Computed values

Within r2SCAN on a learned potential's paths, Sc migration by the interstitial mechanism in Sc2S3 in Fddd (charge: 3, path: the easiest that leads in all three directions) is found to have a 3D migration barrier of 2.17 eV.

Titanium vacancy diffusion in Ti<sub>3</sub>NbC<sub>2</sub> in No. 166 (path: the easiest that leads in all three directions) was studied in r2SCAN on a learned potential's paths, where its 3D migration barrier equals 2.63 eV.

Barium vacancy diffusion in tetragonal BaO<sub>2</sub> in No. 139 (ion charge: 2, path: the easiest that leads in all three directions) was studied in r2SCAN on a learned potential's paths, where its 3D migration barrier equals 2.03 eV.

Nickel vacancy diffusion in Sc<sub>3</sub>Ni<sub>8</sub>Rh in No. 160 (path: the easiest that leads in all three directions) was studied in r2SCAN on a learned potential's paths, where its 3D migration barrier equals 1.43 eV.